DFT results

r2SCAN gives Sr$_2$CuSn$_6$ (space group Amm2, #38) a unscreened plasma energy of free electrons of 4.52 eV, a least unscreened plasma energy over polarisations of 1.55 eV, a lowest plasmon of 12.48 eV, a plasmonic quality −ε1/ε2 at 633 nm of 0.20, a sunlight absorbed by an opaque piece of 36 % and a daylight through a 10 nm film of 26 %.

LDA predicts that Cd3HgS2Te2 (space group P3m1) (+2% uniaxial strain along [0001]) has an energy relative to the unstrained cell of 2.302 meV/atom and a uniaxial stress, positive in tension of 1.300 GPa.